Calculated properties

DFT (r2SCAN) gives Pd7InSn2 (I4/mmm) a states at the Fermi level per eV per atom of its element (Pd 4d) of 0.20, a states at the Fermi level per eV per atom of its element (In 5s) of 0.087, a states at the Fermi level per eV per atom of its element (In 5p) of 0.37, a states at the Fermi level per eV per atom of its element (Sn 5s) of 0.077 and a states at the Fermi level per eV per atom of its element (Sn 5p) of 0.49. DFT (r2SCAN) gives the (10-11) surface of Sc3IrGa3Si2 (P-62m) (ending in half a plane of Ga over Sc) a surface energy of 1.6 J/m2. r²SCAN+U gives V₃NbMn₂O₁₂ (#1) an electron mass (along [101]) of 2.6 m_e and an electron mass (at 20° from [10−1]) of 12 m_e. DFT (r2SCAN) gives GaCrB (#63) (remark: the magnetic order is undecided) a largest atomic moment of 0.54 μB, a magnetisation of 0.00 T, a size of the spin polarisation at Fermi level of 0.00 % and a lead of parallel spins over the best other order of -2 meV per magnetic atom. r²SCAN+rVV10 gives As substituting for Se (AsSe) (next to 3 Zr) in Sn₃ZrS₆Se₂ (#156) (substituted fraction x = 1/6) a substitution energy of 2.5 eV. r²SCAN with spin–orbit coupling gives Ga₂InN₃ (#36) a undoped Seebeck coefficient with scattering by density of states (900 K) of -738 μV/K. r²SCAN+rVV10 gives RbCsTeSe₃ (#12) an energy above hull of 51 meV/atom, a cohesive energy of 2.86 eV/atom, a density of 3.97 g/cm³ and a formation energy with spin-orbit coupling of -0.817 eV/atom. r²SCAN+rVV10 gives Al₃DyCl₁₂(101̄2) surface (#151) (Cl termination above 2 Cl, from the bulk band edges) (remark: 4f levels left out) a surface electron affinity of 3.7 eV. r²SCAN+rVV10 with HSE06 band edges predicts that La substituting for Hg (LaHg) in Sn₂HgMgP₄ (#82) (at the chemical potential limit most favorable to the defect) has a formation energy with Fermi level at valence band top (charge +1) of 0.69 eV, a formation energy with Fermi level at valence band top (charge 0) of 2.02 eV and a formation energy with Fermi level at valence band top (charge -1) of 4.10 eV. DFT (r2SCAN) gives In₃YLa₂S₆ (#12) ((010) biaxial strain, ε = +1.5%) a volume of 28 Å³/atom. r²SCAN+U predicts that MnKCs₂F₆ (#139) has an electrons per atom (filled shells, Cs 5p) of 6.0, a band centre from the valence band top (filled shells, Cs 5p) of -6.85 eV, an electrons per atom (filled shells, K 3p) of 6.0, a band centre from the valence band top (filled shells, K 3p) of -11.85 eV, an electrons per atom (filled shells, Mn 3d) of 4.8 and a band centre from the valence band top (filled shells, Mn 3d) of -3.78 eV. r²SCAN+U+rVV10 predicts that CrV3O10 (P-4m2) has a mean Bader charge (Cr) of 2.18 e, a mean Bader charge (V) of 2.33 e and a mean Bader charge (O) of -0.92 e.